compound & space group & method & volume [Å³/atom] \\
\hline
silver yttrium molybdate & P-3m1, No. 164 & r2SCAN meta-GGA & 17 \\